DFT results

r2SCAN+rVV10 predicts that a self-trapped electron in Sn(PF6)F in P1 has an energy gain upon self-trapping of 1.26 eV, a depth of the level below the bottom of the conduction band of 2.89 eV, a strain energy of the distorted lattice of 1.63 eV and an activation energy for hopping of 0.61 eV. r2SCAN gives a small electron polaron in AgF6GaMg in P-31c, no. 163 (remark: no self-trapped carrier was found) an energy gain upon self-trapping of 0.00 eV. r2SCAN+rVV10 gives a self-localized hole in S3Sb2 in C2/m, no. 12 (remark: no self-trapped carrier was found) an energy gain upon self-trapping of 0.00 eV. r2SCAN+rVV10 gives a small electron polaron in CdHgTe2 in Pmn2_1, no. 31 (remark: no self-trapped carrier was found) an energy gain upon self-trapping of 0.00 eV.